First-principles data

At the r²SCAN level, CsRb3H4 (space group No. 221) shows a unit cell volume of 228.8 Å³ and a number of atoms in the cell of 8.
According to r²SCAN, Sr3Ag4Si4 (space group No. 71) has a unit cell volume of 501.4 Å³ and a number of formula units Z of 2.
At the PBEsol level, Ta3V7Ge6 (space group No. 189) shows a unit cell volume (16 atoms) of 230.0 Å³ and a volume per atom of 14.38 Å³.
At the optB88-vdW level, PtBi2 (space group No. 139) shows a unit cell volume of 160.6 Å³ and a number of atoms in the cell of 6.